First-principles data

r2SCAN+rVV10 gives the Fm-3m ErAs (100)/Fm-3m ScN (100) interface a smallest cross-interface atomic separation of 2.36 Å and an interface dipole potential step ΔV of 0.622 eV.

r2SCAN+rVV10 predicts that the Pnma TiSi (110)/R-3m KBiS2 (10-14) interface has a smallest cross-interface atomic separation of 2.20 Å and an interface dipole potential step ΔV of 0.780 eV.

r2SCAN+rVV10 gives the Pm-3m MgAg (100)/I41md NbP (001) interface a smallest cross-interface atomic separation of 2.78 Å and a work function of MgAg minus that of NbP of -0.0404 eV.

r2SCAN+rVV10 predicts that the P-62m TaN (11-20)/Fm-3m Pt (100) interface has a smallest cross-interface atomic separation of 2.00 Å.

r2SCAN+rVV10 gives the Cmcm ScGe (111)/Pmn21 Te2SO7 (010) interface a smallest cross-interface atomic separation of 2.04 Å and an interface dipole potential step ΔV of -1.29 eV.

r2SCAN+rVV10 predicts that P63/mcm Ti5Si3(10-10) on F-43m BeSe(110) has a smallest cross-interface atomic separation of 2.38 Å and an interface dipole potential step ΔV of -0.411 eV.

r2SCAN+rVV10 predicts that Fm-3m Au(100) on Fm-3m MgS(100) has a smallest cross-interface atomic separation of 2.73 Å and an interface dipole potential step ΔV of 0.998 eV.

r2SCAN+rVV10 gives I41/amd Zr9S2(101) on P42/mnm MgSb2O6(101) a smallest cross-interface atomic separation of 1.98 Å and an interface dipole potential step ΔV of -1.45 eV.